With DFT (PBEsol), we obtain for Zr2AgAl (space group Pmmm) a unit cell volume of 75.64 Å³ and a number of atoms in the cell of 4.
Calculations on BaMg2IrH8 (space group R-3m, #166) with r²SCAN+rVV10 yield a unit cell volume (hexagonal axes) of 389.2 Å³ and a number of atoms in the cell of 36.
Calculations on Ba2TiSnO6 (space group P4/mmm, #123) with LDA+U yield a conventional cell volume of 129.4 Å³, a number of atoms in the cell of 10 and a volume per atom of 12.94 Å³.
Calculations on Cs2TaBr4I2 (space group I4/mmm) with r2SCAN meta-GGA yield a volume of the conventional unit cell (Z = 2) of 696.6 Å³ and a volume per atom of 38.70 Å³.